Simulation summary

compound & symmetry & theory & result \\
\hline
O10 Sr4 Ti3 & No. 139 & r²SCAN & constant-volume heat capacity (Cv, 50 K) 61 J/(mol K); constant-volume heat capacity (Cv, 100 K) 162 J/(mol K); constant-volume heat capacity (Cv, 200 K) 286 J/(mol K); constant-volume heat capacity (Cv, 298 K) 343 J/(mol K); constant-volume heat capacity (Cv, 600 K) 400 J/(mol K); constant-volume heat capacity (Cv, 1000 K) 415 J/(mol K) \\
Al4 Co7 Ru1 Ta4 & No. 215 & PBEsol+DMFT & coefficient of the T-linear term in the electronic heat capacity 62.11 mJ/(mol K²) \\
Na6AgF12 & P-1 & r²SCAN, harmonic, at constant volume & r²SCAN-calculated harmonic lattice heat capacity C$_v$ at 298 K 424 J/(mol K) \\
Nb8 Pt2 Ta3 & No. 2 & r²SCAN & convex hull distance ΔE$_{hull}$ 75 meV/atom; E$_{coh}$ 6.90 eV/atom; D(E$_F$) 0.78 per eV per atom; γ$_{band}$ 23.9 mJ/(mol K²); crystallographic density D$_x$ 12.28 g/cc; formation energy with SOC -0.238 eV/atom \\